Computed values

SnCo$_{3}$Ge$_{2}$ [P6/mmm] was studied in PBEsol+DMFT, where its Sommerfeld constant equals 6.270 mJ/(mol K²).

Within PBEsol+DMFT, ReFeP [Pnma] is found to have a Sommerfeld constant of 4.428 mJ/(mol K²).

Within PBEsol+DMFT, RuNiSi [Pnma] is found to have a Sommerfeld constant of 5.619 mJ/(mol K²).

The (100) surface of WMo2Al8 [C2/m] (9.0 Å film) was studied in PBEsol+DMFT, where its Sommerfeld constant equals 16.69 mJ/(mol K²).

FeIr$_{2}$Zn [P4/mmm] (+3% isotropic strain within the (001) plane) was studied in PBEsol+DMFT, where its Sommerfeld constant equals 41.16 mJ/(mol K²).

Ta$_{2}$TiSiC$_{4}$ [P3m1] was studied in PBEsol+DMFT, where its Sommerfeld constant equals 12.376 mJ/(mol K²).

Within PBEsol+DMFT, VReFe$_{4}$ [F$\bar{4}$3m] (+2% isotropic strain within the (001) plane) is found to have a Sommerfeld constant of 57.780 mJ/(mol K²).

Within PBEsol+DMFT, HfNbC$_{2}$ [R$\bar{3}$m] (+2% isotropic strain within the (11$\bar{2}$0) plane) is found to have a Sommerfeld constant of 3.424 mJ/(mol K²).

La$_{3}$Co$_{2}$N$_{6}$ [I4/mmm] was studied in PBEsol+DMFT, where its Sommerfeld constant equals 21.42 mJ/(mol K²).

Within PBEsol+DMFT, TiSn3S4Te4 [C2] is found to have a Sommerfeld constant of 9.28 mJ/(mol K²).

PdNiGe$_{2}$ [P2$_{1}$/m] (-3.6% [001] uniaxial strain) was studied in PBEsol+DMFT, where its Sommerfeld constant equals 2.900 mJ/(mol K²).

Ir3Pd2 [I4/mmm] was studied in PBEsol+DMFT, where its Sommerfeld constant equals 15.780 mJ/(mol K²).

Within PBEsol+DMFT, a thin (110)-oriented layer of VRu (~8 Å thick, outermost Ru replaced by Fe) is found to have a Sommerfeld constant of 6.694 mJ/(mol K²).

W$_{2}$V$_{2}$STe$_{7}$ [P3m1] was studied in PBEsol+DMFT, where its Sommerfeld constant equals 46.21 mJ/(mol K²).

Within PBEsol+DMFT, PtCo3Si2 [Pmc21] is found to have a Sommerfeld constant of 26.370 mJ/(mol K²).

TiTaO4 [P2/c] was studied in PBEsol+DMFT, where its Sommerfeld constant equals 43.086 mJ/(mol K²).

NaLi$_{2}$CrO$_{4}$ [I$\bar{4}$2m] (7.5 GPa) was studied in PBEsol+DMFT, where its Sommerfeld constant equals 61.616 mJ/(mol K²).

Ti$_{3}$Pd$_{2}$PtIn$_{3}$ [P$\bar{6}$2m] was studied in PBEsol+DMFT, where its Sommerfeld constant equals 33.660 mJ/(mol K²).

RhCu2 [P-62m] was studied in PBEsol+DMFT, where its Sommerfeld constant equals 9.126 mJ/(mol K²).

NiCu$_{2}$ [P$\bar{3}$m1] was studied in PBEsol+DMFT, where its Sommerfeld constant equals 7.395 mJ/(mol K²).

Within PBEsol+DMFT, FeV [Pm$\bar{3}$m] is found to have a Sommerfeld constant of 32.14 mJ/(mol K²).

PdTeI [P42/mmc] was studied in PBEsol+DMFT, where its Sommerfeld constant equals 1.926 mJ/(mol K²).

TiAgZn [P-6m2] (on the lattice of HfAgZn) was studied in PBEsol+DMFT, where its Sommerfeld constant equals 8.865 mJ/(mol K²).

PtPd2 [P-3m1] (+2% biaxial strain in the (0001) plane) was studied in PBEsol+DMFT, where its Sommerfeld constant equals 11.958 mJ/(mol K²).